Simulation summary

## Cr2V8O11 (space group P-1, #2)
r²SCAN+U results
formation enthalpy: -2.2 eV per atom

## Ca2SbI (space group R-3m)
r²SCAN+rVV10 results
formation enthalpy: -1.5 eV per atom

## HfRe2 (space group P63/mmc, #194)
DFT-PBEsol results
crystal density: 18.09 g/cm^3
electronic DOS g(EF): 0.74 per eV per atom

## PbFe2O4 (space group Ama2)
r²SCAN+U results
atomic volume: 16 Å³/atom

## RuNiGe2 (space group P4/mmm)
DFT-PBEsol results
θD from elastic constants: 313.2 K

## PdGe2Te4 (space group R-3m, #166)
DFT-r2SCAN results
crystal density: 6.56 g/cm^3
E_coh: 3.16 eV per atom
electronic DOS g(EF): 0.40 per eV per atom

## barium monogermanide (space group Cmcm, #63), on the lattice of BaSi
DFT (LDA) results
calculated electronic band gap: 0.0 eV

## B4As3N (space group P-43m)
DFT-r2SCAN results
me*: 0.30 m0